According to r2SCAN+rVV10, Ba4PS2 [Cmcm] has a Bader volume averaged over Ba sites of 31.6 Å³, a Bader volume averaged over P sites of 46.7 Å³ and a Bader volume averaged over S sites of 36.7 Å³.
At the MS2 level, MoSi2 [P4/mmm] (on the lattice of FeSi2) shows an electronic DOS in a window of about ±0.2 eV centered on the Fermi energy of 0.542 states/eV per atom and an average v<sub>F</sub> of 4.215 10⁵ m/s.
At the DFT (r2SCAN) level, ZrFe6P4 [P-6m2] shows a calculated energy gap of 0.00 eV.
According to r2SCAN+rVV10 with HSE06 band edges, a NiAl(110) coating on orthorhombic perovskite-type LaGaO<sub>3</sub>(120) has an electron barrier height of 2.36 eV.